Calculated properties

## Rb2DyYS4 [P2/m]
r²SCAN+rVV10 results
conduction-band density-of-states effective mass: 1.2 m_e
conduction band effective density of states Nc at 300 K: 3.4e+19 per cm³
CB1–CB2 separation: 0.01 eV
hole effective mass mp*: 0.89 m_e
valence-band density-of-states effective mass: 1.8 m_e
hole effective density of states (Nv) at 300 K: 6e+19 per cm³

## rhombohedral SrTcF₆ [No. 166]
r2SCAN results
conduction-band density-of-states effective mass: 8.4 m_e
conduction band effective density of states Nc at 300 K: 6.2e+20 per cm³
energy of the next same-spin conduction band above the lowest conduction band: 0.01 eV
absolute energy difference between the majority- and minority-spin conduction band edges: 1.43 eV
hole effective mass mp*: 15 m_e
valence-band density-of-states effective mass: 14 m_e